Computed values

Sn2NiRuV2 in I-42d, #122 by MACE-MPA-0 (machine-learned potential) -> K_0 139 GPa
ZrNbIr10 in C2/m by DFT (PBEsol) -> K_0 335 GPa
Zn2Ru2YC in P4/mmm, #123 by hybrid DFT (HSE06) -> K_0 170 GPa
Bi2Eu3 in P-3m1, #164 by SevenNet-0 (machine-learned potential) -> K_0 29 GPa
GaAl3Mn3YO12 in R-3, #148 by hybrid DFT (HSE06) (remark: not the ground state) -> K_0 230 GPa
Ni2Si3 in P6_3/mmc, #194 by hybrid DFT (HSE06) -> K_0 174 GPa
CaGa2I6 in R3 by r2SCAN+rVV10 -> K_0 11 GPa
TiScCuSe2S2 in P4_122, #91 by DFT (r2SCAN) -> K_0 82 GPa